Calculated properties

Within PBEsol+DMFT, VSe2 (P6_3mc, no. 186) (on the lattice of VS2) is found to have a γ of 8.937 mJ/(mol K²).
The (11-20) face of AlAgCo2 (P-6m2, no. 187) (6.7 Å film) was studied in PBEsol+DMFT, where its γ equals 57.92 mJ/(mol K²).
Within PBEsol+DMFT, the (110) face of IrRuSc2 (Fm-3m, no. 225) (4.5 Å film) is found to have a γ of 15.420 mJ/(mol K²).
Within PBEsol+DMFT, Rh3Al4 (R-3m) is found to have a γ of 8.519 mJ/(mol K²).
MoOBr2 (C2/m) (+2.4% biaxial strain in the (100) plane) was studied in PBEsol+DMFT, where its γ equals 6.088 mJ/(mol K²).
The (110) face of RhMnHf2 (P4/mmm, no. 123) (4.5 Å film) was studied in PBEsol+DMFT, where its γ equals 45.64 mJ/(mol K²).
Within PBEsol+DMFT, Ir2Ru (P-3m1, no. 164) is found to have a γ of 7.323 mJ/(mol K²).
The (100) face of Ru3W (I4/mmm, no. 139) (3.8 Å film) was studied in PBEsol+DMFT, where its γ equals 19.880 mJ/(mol K²).
RuAl2B2 (P4/mbm) was studied in PBEsol+DMFT, where its γ equals 3.020 mJ/(mol K²).
Nb3C2 (P4/mbm, no. 127) (on the lattice of Nb3B2) was studied in PBEsol+DMFT, where its γ equals 5.550 mJ/(mol K²).
Within PBEsol+DMFT, TiYC (P4/nmm, no. 129) is found to have a γ of 6.465 mJ/(mol K²).
NiAgCu3 (Cm) was studied in PBEsol+DMFT, where its γ equals 9.750 mJ/(mol K²).
Within PBEsol+DMFT, ZnTi4 (Fmmm, no. 69) is found to have a γ of 19.615 mJ/(mol K²).
Within PBEsol+DMFT, SnZnRh (F-43m, no. 216) is found to have a γ of 3.612 mJ/(mol K²).
Pd6AuLi (P4/mmm) was studied in PBEsol+DMFT, where its γ equals 22.864 mJ/(mol K²).
Within PBEsol+DMFT, Ga3Fe2 (P-3m1, no. 164) is found to have a γ of 72.55 mJ/(mol K²).